Compound; Symmetry; Case; Method; Result
Y3GaS6; Cmc21; electrons; HSE06 + spin-orbit coupling; "maximum PF/τ at 300 K 15 ×10¹⁰ W/(m K² s); maximum PF/τ at 600 K 32 ×10¹⁰ W/(m K² s); maximum PF/τ at 900 K 40 ×10¹⁰ W/(m K² s)"
tetragonal Au4CuMg3; No. 123; -; r2SCAN meta-GGA; "interband imaginary permittivity ε″ at 3 eV 4.4; interband imaginary permittivity ε″ at 5 eV 3.0"
triclinic TiHf3Se8; No. 1; -; B1WC; calculated band-gap energy 1.1 eV
tetragonal Al2Y3Cd; No. 123; -; DFT (PBEsol); formation enthalpy -0.4 eV per atom